Computed values

- Na2SrOsO6 [Fm-3m]: vdW-DF3-opt2 unit-cell volume 609.4 Å³, number of atoms in the cell 40
- rock-salt germanium carbide: GFN1-xTB (tight binding) unit-cell volume (8 atoms) 84.92 Å³
- HfCu3Se4 [P-43m]: HSEsol unit-cell volume (Z = 1) 180.9 Å³
- dhcp aluminium: rSCAN unit-cell volume (4 atoms) 63.88 Å³
- Pr3Pt8Ga3 [C2/m]: r²SCAN unit-cell volume 538.4 Å³, number of formula units Z 2
- silver bismuth disulfide (AgBiS2) [Fd-3m]: r²SCAN+rVV10 unit-cell volume 1405 Å³, number of formula units Z 16
- Eu3ScPt4 [P4/mmm]: PBEsol unit-cell volume 164.6 Å³, number of formula units Z 1, volume per atom 20.57 Å³
- NaLaHf2O6 [P4/mmm]: PBE+U unit-cell volume 138.1 Å³, number of atoms in the cell 10
- InSbGeTe4 [R3m]: optPBE-vdW unit-cell volume (hexagonal axes) 672.1 Å³, number of formula units Z 3
- GaBiO4 [Cmmm]: SevenNet-l3i5 (machine-learned potential) unit-cell volume (12 atoms) 148.6 Å³
- BaCaTe2 [P63/mmc]: SCAN+rVV10 unit-cell volume 298.1 Å³, number of formula units Z 2
- iron tetrapolyvanadate (Fe2V4O13) [P4/m]: r²SCAN+U unit-cell volume 409.3 Å³, number of atoms in the cell 19, volume per atom 21.54 Å³
- Ni3RhCu [P21/m]: r²SCAN unit-cell volume 114.9 Å³, number of formula units Z 2, volume per atom 11.49 Å³
- scandium orthophosphate (ScPO4) [P6222]: HSE06 unit-cell volume (Z = 3) 319.8 Å³
- Tl2ScPaSe4 [P2/m]: r²SCAN+rVV10 unit-cell volume (8 atoms) 219.2 Å³, volume per atom 27.40 Å³
- CuAuGa4 [P4/mmm]: r²SCAN unit-cell volume 103.8 Å³, number of atoms in the cell 6
- AuBiTe2 [P3m1]: LDA unit-cell volume (Z = 1) 139.0 Å³
- Cs2TeCl4I2 [I4/m]: PET-OMat-S (machine-learned potential) unit-cell volume 751.5 Å³, number of atoms in the cell 18
- trizinc diphosphide (Zn3P2) [Pn-3m]: PBEsol unit-cell volume (10 atoms) 177.4 Å³
- KPS3 [R3m]: r²SCAN+rVV10 unit-cell volume (hexagonal axes) 1257 Å³, number of formula units Z 9
- chromium gallium carbide MAX phase [P63/mmc]: MS1 unit-cell volume (8 atoms) 86.99 Å³
- ScPt4In3 [C2/m]: r²SCAN unit-cell volume 290.0 Å³, number of atoms in the cell 16, volume per atom 18.12 Å³
- GdCd4O(BO3)3 [Cm]: PBE unit-cell volume (Z = 2) 448.2 Å³
- Ti2CoCu [I4/mmm]: PBEsol unit-cell volume 213.0 Å³, number of atoms in the cell 16